Q: What does r2SCAN give for CuAuF6 [P21/c] (at 300 K)?
A: The lattice thermal conductivity along the a axis is 4.5 W m-1 K-1, the κ<sub>ph</sub> ∥ b is 5.1 W m-1 K-1 and the lattice thermal conductivity along the c axis is 4.6 W m-1 K-1.

Q: What does r2SCAN give for beta-C2S [#14] (300 K)?
A: The lattice contribution to the thermal conductivity is 2.9 W m-1 K-1, the κ<sub>lat</sub> without phonon-isotope scattering is 2.9 W m-1 K-1, the lattice thermal conductivity of a polycrystal with 100 nm grains is 2.5 W m-1 K-1, the phonon thermal diffusivity D<sub>ph</sub> is 1.2 mm²/s, the C<sub>V</sub>/V is 2.46 MJ/(m³ K) and the specific-heat-weighted anharmonic phonon linewidth in percent of frequency is 2.7.